DFT results

According to r²SCAN with HSE06's shift, 57.1SnO2-37ZnO-5.8In2O3 glass (mol%) (remark: a learned potential made the glass) has a n(633 nm) of 2.082.
At the r²SCAN+U level, Li2CoCl4 (P2/m) shows a CBM effective mass of 38.00 m₀.